formula; symmetry; theory; hot-electron lifetime at 2 eV (G0W0) [fs]; electron IMFP at 2 eV (G0W0) [nm]; electron IMFP at 5 eV (G0W0) [nm]; τ_h at 2 eV (G₀W₀) [fs]; hot-hole inelastic mean free path λ_h at 2 eV from one-shot GW [nm]
MgAlB4; P6/mmm, hexagonal; G₀W₀@r2SCAN; 13.8; 16.3; 3.8; 9.4; 9.5
Sc3Sb2Se; Immm, orthorhombic; G₀W₀@r2SCAN; 2.7; 0.5; 0.7; 11.5; 4.0
TaZn3; Pm-3m; G₀W₀@r2SCAN; 11.8; 5.8; 1.5; 4.4; 3.2
Sr2PtAu; Fm-3m; G₀W₀@r2SCAN; 4.6; 2.9; 1.1; 11.7; 3.2
SrAl2Si2; P-3m1, trigonal; G₀W₀@r2SCAN; 13.2; 8.8; 2.63; 8.2; 4.2
Au2SnSb; Pmn21, orthorhombic; G₀W₀@r2SCAN; 10.5; 7.3; 1.7; 7.7; 5.5
Sc5BS4; I4/m, tetragonal; G₀W₀@r2SCAN; 4.1; 0.9; 0.3; 5.1; 0.64
Au3Hg; P63/mmc, hexagonal; G₀W₀@r2SCAN; 16.2; 19.2; 4.4; 23.0; 13.6